{"formula": "Au₂Al", "sg": "P6₃/mmc", "xc": "HSE06", "remark": "doubtful: it relaxed to a cell whose proportions differ from the given one's by over 8%", "unit-cell volume [Å³]": 101.9, "number of formula units Z": 2, "volume per atom [Å³]": 16.98}
{"formula": "WCo₃", "sg": "P4/mmm", "xc": "MACE-MPA-0 (machine-learned potential)", "unit-cell volume (Z = 2) [Å³]": 96.66, "volume per atom [Å³]": 12.08}
{"formula": "HfNb₂CN₂", "sg": "I4mm", "xc": "MACE-MPA-0 (machine-learned potential)", "unit-cell volume [Å³]": 136.4, "number of atoms in the cell": 12, "volume per atom [Å³]": 11.37}
{"formula": "EuIrGe₂", "sg": "R3̄m", "xc": "r2SCAN", "unit-cell volume (hexagonal axes) [Å³]": 238.9, "number of atoms in the cell": 12}
{"formula": "NaBaAgSnSe₄", "sg": "I4̄", "xc": "SevenNet-0 (machine-learned potential)", "unit-cell volume [Å³]": 479.8, "number of atoms in the cell": 16}
{"formula": "ScNbCo2Bi2", "sg": "Pmn21", "xc": "r2SCAN", "unit-cell volume (Z = 2) [Å³]": 227.8}
{"formula": "V5Co", "sg": "P4/mmm", "xc": "PBEsol", "unit-cell volume (6 atoms) [Å³]": 74.26}
{"formula": "BiPd", "sg": "P63/mmc", "xc": "PBE", "unit-cell volume [Å³]": 94.51, "number of formula units Z": 2}